Calculated properties

monoclinic RbAsSe2 (space group P21/c, no. 14); r2SCAN+rVV10; unit cell volume (Z = 4) 543.4 Å³
trigonal BiTiRuO6 (space group P312, no. 149); r2SCAN meta-GGA; unit cell volume (Z = 1) 113.9 Å³
cubic Cu4TiSe4 (space group P-43m, no. 215); GGA-PBE; unit cell volume 181.6 Å³; number of atoms in the cell 9; volume per atom 20.18 Å³
orthorhombic Y8ON5 (space group Cmmm, no. 65); GGA-PBEsol (remark: doubtful: it relaxed to a cell whose proportions differ from the given one's by over 8%); unit cell volume (28 atoms) 457.9 Å³
monoclinic CaV2O4 (space group P2/c, no. 13); r2SCAN+U; unit cell volume 335.2 Å³; number of formula units Z 4
Mn3CoSi (space group P213); r2SCAN meta-GGA; unit cell volume 247.6 Å³; number of formula units Z 4; volume per atom 12.38 Å³
Ca3PbF8 (space group Pm-3m); GGA-PBEsol; unit cell volume (Z = 1) 170.9 Å³
gamma TiAl; GGA-PBE; unit cell volume 32.42 Å³; number of atoms in the cell 2
In3ScN4 (space group P3m1); LAK; unit cell volume 126.7 Å³; number of formula units Z 1
Sn5Si2Ge (space group I-42m); GFN1-xTB (tight binding); unit cell volume 466.1 Å³; number of formula units Z 2
tetragonal Sc4CuAuAg6 (space group I4mm, no. 107); GGA-PBEsol; unit cell volume 422.2 Å³; number of formula units Z 2
monoclinic ordered PdGe0.5Si0.5 (space group P21, no. 4); PET-OMat-S (machine-learned potential); unit cell volume 124.0 Å³; number of atoms in the cell 8; volume per atom 15.51 Å³
hexagonal AuPd (space group P-6m2, no. 187); HSE06 hybrid DFT; unit cell volume 32.57 Å³; number of formula units Z 1
TaCr2N (space group Cmmm); r2SCAN meta-GGA; unit cell volume 92.57 Å³; number of atoms in the cell 8; volume per atom 11.57 Å³
V2MoPt8 (space group C2/m); r2SCAN meta-GGA; unit cell volume (Z = 2) 328.0 Å³
Pt; r2SCAN meta-GGA; unit cell volume (4 atoms) 61.65 Å³
monoclinic Mg31PoTe24S8 (space group Cm, no. 8); HSEsol; unit cell volume (128 atoms) 3876 Å³
monoclinic Cs3InBr6 (space group P21/c, no. 14); r2SCAN+rVV10; unit cell volume (Z = 2) 814.0 Å³
cubic RhGe (space group F-43m, no. 216); r2SCAN meta-GGA; unit cell volume (Z = 4) 162.4 Å³
MgZrO3 (space group R-3); r2SCAN+rVV10; unit cell volume (hexagonal axes, 30 atoms) 345.3 Å³
hexagonal TiSe (space group P-6m2, no. 187); r2SCAN meta-GGA; unit cell volume (Z = 1) 34.27 Å³
HfZrGe2O8 (space group Pmm2); SevenNet-l3i5 (machine-learned potential); unit cell volume 124.4 Å³; number of formula units Z 1; volume per atom 10.37 Å³
tetragonal TaWAl6 (space group P4/mmm, no. 123); PET-OMat-S (machine-learned potential); unit cell volume 125.1 Å³; number of atoms in the cell 8; volume per atom 15.64 Å³
tetragonal ordered Mg0.5Zn0.5O (space group I-42d, no. 122); DFT-LDA; unit cell volume (16 atoms) 185.1 Å³